Simulation summary

| formula | symmetry | theory | theoretical bandgap energy [eV] |
|---|---|---|---|
| BiCa2K2P | P4mm | r2SCAN+rVV10 | 1.55 |